Simulation summary

Crystal & Symmetry & Method & ρ_calc [g cm⁻³] & E_coh per atom [eV atom⁻¹] & Density of states at the Fermi energy [per eV per atom] \\
\hline
trigonal Nb7Si2O11 & P-3m1, No. 164 & r²SCAN & 6.51 & 6.65 & 0.17 \\
orthorhombic NaAuSb & Pmmn, No. 59 & r²SCAN & 7.47 & 2.74 & 0.14 \\